Calculated properties

ordered Sn0.8Ge0.2Se (No. 79) / r2SCAN+rVV10 / polar double-well depth (upper bound) 7.0 meV/atom / nonpolar reference energy per atom above the polar state 7.0 meV/atom